crystal, symmetry, system, method, remark, result, measured
Ba3AuIn3Ge2, "P-62m, hexagonal", -, DFT (r2SCAN), -, mean Bader charge on barium atoms 1.20 e; mean Bader charge on gold atoms -1.17 e; mean Bader charge on indium atoms 0.00 e; mean Bader charge on germanium atoms -1.21 e, -
Na2CaP2O7, "P-1, triclinic", at T = 300 K, DFT (r2SCAN), -, median phonon mean free path for heat conduction 5.6 nm; median heat-carrier speed 2.6 km s⁻¹; thermal-conductivity-weighted median phonon lifetime 2.1 ps, -
C16H18N2Zn, "P-1, triclinic", -, r2SCAN+rVV10, -, H–C nearest-neighbor distance 1.08 Å; N–C nearest-neighbor distance 1.33 Å; smallest carbon–carbon separation d_min 1.34 Å; Zn–C nearest-neighbor distance 1.98 Å, -
"non-crystalline Si–B–Zn–Ca–O (20.2 at.% Si, 10.1 at.% B, 5.2 at.% Zn, 1.9 at.% Ca and 62.6 at.% O)", -, -, DFT (r2SCAN), a learned potential made the glass, static k value 4.852, -
ScTiIr, Pnma, -, DFT (r2SCAN), -, wavelength of the reflectance dip 530 nm; R_min at the reflectivity dip 41 %, -
TbAsSe, Pnma, at 300 K, DFT (r2SCAN), -, 100 × F_cubic/F_harmonic at classical thermal displacements 17; 4ph percentage of the scattering rate of heat-carrying modes 8; Wigner coherence term as a percentage of total κL 2, -
NaCl-type GaTe, -, "ε = -3% along [111], all other strain components zero", hybrid DFT (HSE06), -, theoretical energy band gap 0.0 eV, unstrained GaTe (C2/m): band gap 1.69 eV (298 K)
Mg2Rh5GaB2, "P4/mbm, tetragonal", -, DFT (r2SCAN), -, "Drude plasma frequency 4.11 eV; RMS Fermi velocity 5.61 ×10⁵ m/s; ρλ 17.1 ×10⁻¹⁶ Ω m²; minimum unscreened plasma frequency 3.30 eV; ωp,max 5.36 eV; product of resistivity and electron mean free path along the most favourable axis 10.0 ×10⁻¹⁶ Ω m²", -
Mg2SiO4, Cmc21, "Te substituting for Mg (4-fold site), 1 in 20", SCAN, doubtful: it includes the strain energy of another functional's geometry, energy of substitution 9.7 eV, -
SrSbAsO6, P-31m, -, DFT (PBEsol), -, low-frequency dielectric constant 10, -
Sr3B2S6, "C2/c, monoclinic", -, DFT (r2SCAN), -, single-crystal elastic constant C11 62.1 GPa; single-crystal elastic constant C12 23.9 GPa; single-crystal elastic constant C13 28.2 GPa; single-crystal elastic constant C22 79.8 GPa; single-crystal elastic constant C23 23.7 GPa; single-crystal elastic constant C33 61.3 GPa, -
CaMn(SO4)2, "C2/m, monoclinic", -, hybrid DFT (HSE06), -, theoretical energy band gap 6.2 eV, -